When cubic BePtSr [P2_13] is calculated with r²SCAN+rVV10, the cell volume (Z = 4) is 248.5 Å³.